Computed values

We ran DFT (r2SCAN) on PrAuIn (space group P-62m) and found that its Pr 5d projected DOS at the Fermi level (states/eV per Pr atom) is 0.72, its Au 5d projected DOS at the Fermi level (states/eV per Au atom) is 0.064, its In 5s projected DOS at the Fermi level (states/eV per In atom) is 0.022 and its In 5p projected DOS at the Fermi level (states/eV per In atom) is 0.43.
When MgVCu4Al2 (space group No. 123) is calculated with DFT (r2SCAN), the average QTAIM charge of Mg is 1.60 e, the average QTAIM charge of V is 0.97 e, the average QTAIM charge of Cu is -1.23 e and the average QTAIM charge of Al is 1.18 e.